Calculated properties

compound & space group & functional & volume [Å³/atom] \\
\hline
Mg3ZnS4 & P-43m & r2SCAN+rVV10 & 21.6 \\